{"compound": "NaAgCdS2", "space_group": "P3m1", "method": "DFT-r2SCAN", "calculated band-gap energy [eV]": 0.3}